Calculated properties

Q: What does r2SCAN+SOC give for Y3CuZrS7 (P63mc)?
A: The CBM effective mass is 0.60 mₑ.

Task: estimate the r²SCAN result for Rb₂W₂O₃(O₂)₄·3H₂O (P1̄, #2).
Answer: CBM effective mass 49.00 mₑ

Task: estimate the r2SCAN+rVV10 result for C22H13BrO3 (P-1).
Answer: CBM effective mass 9.70 mₑ

Task: estimate the rSCAN result for BiSc₃O₆ (R3̄, #148).
Answer: CBM effective mass 1.73 mₑ

Task: estimate the LDA result for In₂PbCl₂Br₂ (C2/m, #12) (biaxially strained by +2.4% in the (001) plane, cell otherwise fixed).
Answer: CBM effective mass 0.60 mₑ

Q: What does r²SCAN give for LiY4AgO8 (Cmmm)?
A: The CBM effective mass is 1.40 mₑ.

Task: estimate the r²SCAN result for CsOsWO₆ (Imma, #74).
Answer: CBM effective mass 0.79 mₑ

Q: What does r2SCAN+rVV10 give for Li4Pm3TmTe8 (R-3m)?
A: The CBM effective mass is 0.46 mₑ.